DFT results

| crystal | space group | method | g(EF) [per eV per atom] |
|---|---|---|---|
| Ca₂Mn₂N₃ | #12 | r2SCAN meta-GGA | 0.13 |
| O₂Sb₂Sc₃ | #12 | r2SCAN meta-GGA | 0.15 |